First-principles data

HSE06+D3 run on Bi2SnBr2 (space group R-3m, No. 166) finished: volume of the unit cell (hexagonal axes) = 504.5 Å³, number of formula units Z = 3
PBEsol run on BaRuGa6 (space group P4/mmm, No. 123) finished: volume of the unit cell (8 atoms) = 156.7 Å³, volume per atom = 19.59 Å³
PBEsol run on Y2S3 (space group C2/m) finished: volume of the unit cell = 499.1 Å³, number of formula units Z = 4, volume per atom = 24.96 Å³
PBEsol run on Ni2Ga3 (space group P-3m1) finished: volume of the unit cell = 67.49 Å³, number of formula units Z = 1, volume per atom = 13.50 Å³
MACE-MPA-0 (machine-learned potential) run on In3GaPSb3 (space group R3m) finished: volume of the unit cell (hexagonal axes) = 767.3 Å³, number of formula units Z = 3
rev-vdW-DF2 run on Zn2Al2S2Se3 (space group P-3m1, No. 164) finished: volume of the unit cell = 192.4 Å³, number of atoms in the cell = 9
PBEsol run on BaGaO3 (space group Pm-3m, No. 221) finished: volume of the unit cell (5 atoms) = 63.71 Å³, volume per atom = 12.74 Å³
PBEsol run on HgZnS2O8 (space group Pm) finished: volume of the unit cell = 144.1 Å³, number of atoms in the cell = 12